HgBr$_2$ (R$\bar{3}$m, rhombohedral)
functional: PBE+D3(BJ)
min. optical phonon freq. at Γ (imag. as negative): 37.26 cm^-1

SrBaRu$_2$O$_6$ (P4/mmm, tetragonal)
functional: MACE-MPA-0 (machine-learned potential)
min. optical phonon freq. at Γ (imag. as negative): 71.68 cm^-1